{"compound": "Sr2Bi2O5", "space_group": "P21/m", "method": "r2SCAN", "unit cell volume [Å³]": 341.3, "number of atoms in the cell": 18}
{"compound": "trigonal InGa3Al2Sb6", "space_group": "P3m1", "method": "OFR2", "unit cell volume (12 atoms) [Å³]": 354.0}
{"compound": "CrMn2AsN", "space_group": "I-42m", "method": "r2SCAN", "unit cell volume [Å³]": 266.6, "number of formula units Z": 4, "volume per atom [Å³]": 13.33}
{"compound": "monoclinic Cs2PmTbO4", "space_group": "P2/m", "method": "r2SCAN", "unit cell volume [Å³]": 154.6, "number of formula units Z": 1}
{"compound": "Na2LaAcSe4", "space_group": "P2/m", "method": "r2SCAN+rVV10", "unit cell volume [Å³]": 232.2, "number of formula units Z": 1}
{"compound": "Sb16Se21S3", "space_group": "P-1", "method": "HSE06+D3", "unit cell volume [Å³]": 2027, "number of atoms in the cell": 80}
{"compound": "WN", "space_group": "Cm", "method": "TPSS", "unit cell volume [Å³]": 87.38, "number of atoms in the cell": 8}
{"compound": "rhombohedral Be6GdAu3Al", "space_group": "R-3c", "method": "PBE+U", "unit cell volume (hexagonal axes, Z = 6) [Å³]": 964.9}
{"compound": "Cu3Si", "space_group": "P63/mmc", "method": "vdW-DF-cx", "unit cell volume [Å³]": 92.60, "number of atoms in the cell": 8}
{"compound": "triclinic C10H11FeN4O3S", "space_group": "P-1", "method": "r2SCAN+rVV10", "unit cell volume [Å³]": 619.2, "number of formula units Z": 2}
{"compound": "monoclinic Se", "space_group": "C2/m", "method": "PBE", "unit cell volume (6 atoms) [Å³]": 138.5}
{"compound": "rhombohedral MoAl5", "space_group": "R32", "method": "r2SCAN", "unit cell volume (hexagonal axes, Z = 3) [Å³]": 272.5}